DFT results

| Compound | Space group | System | Method | Remark | Result |
|---|---|---|---|---|---|
| InF | Pbcm | - | r2SCAN with independent particles and HSE06's gap, where absorption reaches 1 per μm | by direct transitions alone, 1.30 eV above the indirect gap | photon energy at which the absorption coefficient reaches 1 μm⁻¹ 2.54 eV |
| rhombohedral GaF3 | - | gap: HSE06, wavelength: 589, thickness: 500 | r2SCAN with independent particles and HSE06's gap, where absorption reaches 1 per μm | by direct transitions alone, 0.26 eV above the indirect gap | photon energy at which the absorption coefficient reaches 1 μm⁻¹ 8.01 eV |
| Rb2GeBr6 | Fm-3m | - | an independent-particle absorption spectrum (r2SCAN, shifted to HSE06's gap) | - | photon energy at which the absorption coefficient reaches 1 μm⁻¹ 2.33 eV; ion-clamped dielectric constant within the independent-particle approximation (IPA) 3.61; polarization anisotropy of the absorption onset 0.00 eV; computed optical absorption edge minus bandgap 0.59 eV |
| KGa5Sn8O16 | I-4 | gap: G0W0, wavelength: 589, thickness: 500 | r2SCAN with independent particles and G0W0's gap, where absorption reaches 1 per μm | by direct transitions alone, 0.08 eV above the indirect gap | photon energy at which the absorption coefficient reaches 1 μm⁻¹ 4.28 eV |
| ZnIn2Te4 | I-4 | - | r2SCAN+rVV10 with independent particles and r2SCAN+rVV10's gap, where absorption reaches 1 per μm | - | photon energy at which the absorption coefficient reaches 1 μm⁻¹ 1.45 eV |
| CsRbBr6 | I422 | - | r2SCAN with independent particles and HSE06's gap, where absorption reaches 1 per μm | - | photon energy at which the absorption coefficient reaches 1 μm⁻¹ 3.11 eV |
| RbNbSeS2 | Cmc21 | gap: HSE06, wavelength: 589, thickness: 500 | r2SCAN with independent particles and HSE06's gap, where absorption reaches 1 per μm | - | photon energy at which the absorption coefficient reaches 1 μm⁻¹ 1.32 eV |
| Na2SnI4 | Cmcm | - | r2SCAN+rVV10 with independent particles and HSE06's gap, where absorption reaches 1 per μm | by direct transitions alone, 0.06 eV above the indirect gap | photon energy at which the absorption coefficient reaches 1 μm⁻¹ 2.07 eV |
| ThZrBr8 | C2 | - | r2SCAN+rVV10 with independent particles and HSE06's gap, where absorption reaches 1 per μm | by direct transitions alone, 0.22 eV above the indirect gap | photon energy at which the absorption coefficient reaches 1 μm⁻¹ 3.90 eV |
| CsBr2F | P4/mmm | - | r2SCAN+rVV10 with independent particles and HSE06's gap, where absorption reaches 1 per μm | by direct transitions alone, 0.92 eV above the indirect gap | photon energy at which the absorption coefficient reaches 1 μm⁻¹ 3.99 eV |
| LaBi2O4I | P4/mmm | gap: HSE06, wavelength: 589, thickness: 500 | r2SCAN+D4 with independent particles and HSE06's gap, where absorption reaches 1 per μm | by direct transitions alone, 0.47 eV above the indirect gap | photon energy at which the absorption coefficient reaches 1 μm⁻¹ 2.53 eV |
| BiSBr | Pnma | gap: own, wavelength: 589, thickness: 500 | PBE+D3 with independent particles and PBE+D3's gap, where absorption reaches 1 per μm | - | photon energy at which the absorption coefficient reaches 1 μm⁻¹ 1.97 eV |